At the r2SCAN+rVV10 level, tetragonal HfGeS [P4/nmm, no. 129] shows a cell volume (6 atoms) of 103.2 Å³. According to r²SCAN, monoclinic Al₇LiSi₂N₁₀ [P2₁, no. 4] has a unit cell volume of 404.4 Å³ and a number of formula units Z of 2.